First-principles data

compound, space group, system, theory, remark, result
BaPtF, R-3m, electrons in the conduction band, r2SCAN + spin-orbit coupling, "The undoped crystal's own electrons and holes change the coefficient by 10 μV/K or more up to 10¹⁸ per cm³ at 600 K and up to 10¹⁹ at 900 K, and the second set's often at heavier doping and lower temperature too. Those values hang on the gap, and on giving electrons and holes the same relaxation time. r2SCAN usually makes a gap too narrow. HSE06 gives these bands a gap of 0.75 eV", Seebeck coefficient at 300 K and a carrier concentration of 1e+18 cm⁻³ -362 μV/K; Seebeck coefficient at 300 K and a carrier concentration of 1e+19 cm⁻³ -176 μV/K; Seebeck coefficient at 300 K and a carrier concentration of 1e+20 cm⁻³ -52 μV/K
SrIr2Ge2, I4/mmm, holes in the valence band, r2SCAN + spin-orbit coupling, "The undoped crystal's own electrons and holes change the coefficient by 10 μV/K or more up to 10²¹ per cm³ at 300 K, up to 10²¹ at 600 K and up to 10²¹ at 900 K, and the second set's often at heavier doping and lower temperature too. Those values, of which some even have their sign reversed, hang on the overlap, and on giving electrons and holes the same relaxation time. HSE06 gives these bands no gap", Seebeck coefficient at 300 K and a carrier concentration of 1e+18 cm⁻³ 0 μV/K; Seebeck coefficient at 300 K and a carrier concentration of 1e+19 cm⁻³ 0 μV/K; Seebeck coefficient at 300 K and a carrier concentration of 1e+20 cm⁻³ 0 μV/K; Seebeck coefficient at 300 K and a carrier concentration of 1e+21 cm⁻³ -1 μV/K
SrBi2ZrO6, R3, electrons, r2SCAN + spin-orbit coupling, -, Seebeck coefficient at 300 K and a carrier concentration of 1e+18 cm⁻³ -595 μV/K; Seebeck coefficient at 300 K and a carrier concentration of 1e+19 cm⁻³ -397 μV/K; Seebeck coefficient at 300 K and a carrier concentration of 1e+20 cm⁻³ -207 μV/K; Seebeck coefficient at 300 K and a carrier concentration of 1e+21 cm⁻³ -56 μV/K
CaHgSn, P63mc, electrons in the conduction band, HSE06 + spin-orbit coupling, -, Seebeck coefficient at 300 K and a carrier concentration of 1e+18 cm⁻³ -31 μV/K; Seebeck coefficient at 300 K and a carrier concentration of 1e+19 cm⁻³ -32 μV/K; Seebeck coefficient at 300 K and a carrier concentration of 1e+20 cm⁻³ -38 μV/K; Seebeck coefficient at 300 K and a carrier concentration of 1e+21 cm⁻³ -34 μV/K
Y2Cu2O2TeSe, P4mm, holes in the valence band, HSE06 + spin-orbit coupling, -, Seebeck coefficient at 300 K and a carrier concentration of 1e+18 cm⁻³ 458 μV/K; Seebeck coefficient at 300 K and a carrier concentration of 1e+19 cm⁻³ 271 μV/K; Seebeck coefficient at 300 K and a carrier concentration of 1e+20 cm⁻³ 153 μV/K; Seebeck coefficient at 300 K and a carrier concentration of 1e+21 cm⁻³ 96 μV/K
HgO, P3221, electrons in the conduction band, r2SCAN + spin-orbit coupling, -, Seebeck coefficient at 300 K and a carrier concentration of 1e+18 cm⁻³ -588 μV/K; Seebeck coefficient at 300 K and a carrier concentration of 1e+19 cm⁻³ -390 μV/K; Seebeck coefficient at 300 K and a carrier concentration of 1e+20 cm⁻³ -192 μV/K; Seebeck coefficient at 300 K and a carrier concentration of 1e+21 cm⁻³ -35 μV/K
MgZn3Se4, P-43m, electrons, r2SCAN + spin-orbit coupling, -, Seebeck coefficient at 300 K and a carrier concentration of 1e+18 cm⁻³ -252 μV/K; Seebeck coefficient at 300 K and a carrier concentration of 1e+19 cm⁻³ -93 μV/K; Seebeck coefficient at 300 K and a carrier concentration of 1e+20 cm⁻³ -24 μV/K
Ba3Y2WO9, P-3m1, electrons in the conduction band, HSE06 + spin-orbit coupling, -, Seebeck coefficient at 300 K and a carrier concentration of 1e+18 cm⁻³ -556 μV/K; Seebeck coefficient at 300 K and a carrier concentration of 1e+19 cm⁻³ -365 μV/K; Seebeck coefficient at 300 K and a carrier concentration of 1e+20 cm⁻³ -221 μV/K; Seebeck coefficient at 300 K and a carrier concentration of 1e+21 cm⁻³ -108 μV/K
luzonite-type In0.25Ga0.75P, -, electrons in the conduction band, HSE06 + spin-orbit coupling, -, Seebeck coefficient at 300 K and a carrier concentration of 1e+18 cm⁻³ -266 μV/K; Seebeck coefficient at 300 K and a carrier concentration of 1e+19 cm⁻³ -113 μV/K; Seebeck coefficient at 300 K and a carrier concentration of 1e+20 cm⁻³ -107 μV/K; Seebeck coefficient at 300 K and a carrier concentration of 1e+21 cm⁻³ -51 μV/K
K3CaHP2O8, C2/m, holes in the valence band, HSE06 + spin-orbit coupling, -, Seebeck coefficient at 300 K and a carrier concentration of 1e+18 cm⁻³ 675 μV/K; Seebeck coefficient at 300 K and a carrier concentration of 1e+19 cm⁻³ 477 μV/K; Seebeck coefficient at 300 K and a carrier concentration of 1e+20 cm⁻³ 281 μV/K; Seebeck coefficient at 300 K and a carrier concentration of 1e+21 cm⁻³ 114 μV/K
AuSn2As3, Cc, holes in the valence band, r2SCAN + spin-orbit coupling, "The undoped crystal's own electrons and holes change the coefficient by 10 μV/K or more up to 10²⁰ per cm³ at 300 K, up to 10²⁰ at 600 K and up to 10²¹ at 900 K, and the second set's often at heavier doping and lower temperature too. Those values, of which some even have their sign reversed, hang on the overlap, and on giving electrons and holes the same relaxation time. r2SCAN can close a real gap. HSE06 gives these bands no gap", Seebeck coefficient at 300 K and a carrier concentration of 1e+18 cm⁻³ -10 μV/K; Seebeck coefficient at 300 K and a carrier concentration of 1e+19 cm⁻³ -10 μV/K; Seebeck coefficient at 300 K and a carrier concentration of 1e+20 cm⁻³ -4 μV/K; Seebeck coefficient at 300 K and a carrier concentration of 1e+21 cm⁻³ 29 μV/K
LiBaB3S6, Cc, electrons in the conduction band, r2SCAN + spin-orbit coupling, -, Seebeck coefficient at 300 K and a carrier concentration of 1e+18 cm⁻³ -663 μV/K; Seebeck coefficient at 300 K and a carrier concentration of 1e+19 cm⁻³ -465 μV/K; Seebeck coefficient at 300 K and a carrier concentration of 1e+20 cm⁻³ -268 μV/K; Seebeck coefficient at 300 K and a carrier concentration of 1e+21 cm⁻³ -78 μV/K